## Ag3 Au4 (Immm)
PBEsol results
volume of the unit cell (Z = 2): 235.4 Å³

## GdNi (Cmcm)
vdW-DF-cx results
cell volume: 157.0 Å³
number of formula units Z: 4